DFT results

Y2AgAuSe4 (space group P-6m2) was studied in r²SCAN+rVV10, where its energy separation ΔE to the next valence band equals 0.00 eV.
Ga$_4$Al$_5$ (space group R$\bar{3}$m) was studied in r2SCAN, where its density equals 4.58 g/cm³, its energy relative to the most stable decomposition products equals 52 meV/atom, its atomisation energy per atom equals 3.21 eV atom⁻¹ and its N(E$_F$) equals 0.37 per eV per atom.
The Sb$_{\mathrm{Te}}$ defect in Ag$_2$SiTeO$_6$ (space group R3) was studied in the study of a defect (r²SCAN+rVV10, against HSE06's band edges, with one trapped carrier's self-interaction removed), where its E$_{form}$ (mid-gap Fermi level, growth conditions favoring the defect) equals 1.13 eV.
Within r²SCAN with HSE06 band edges, the Vac$_{\mathrm{Zn}}$ defect in ilmenite zinc tin trioxide is found to have a zero-phonon line energy E$_{ZPL}$ for capture of an electron by the defect with charge -1 of 1.93 eV, a relaxation energy E$_{rel}$ (electron capture, initial charge -1) of 1.03 eV, an average vibrational quantum for electron capture by a centre of charge -1 of 54 meV, a lower limit on the Huang–Rhys factor for electron capture by a center of charge -1 of 19.1, a classical energy barrier to non-radiative electron capture by the defect in charge state -1 of 0.20 eV and a PL band maximum ħω_max for radiative capture of a CBM electron in charge state -1 of 0.91 eV.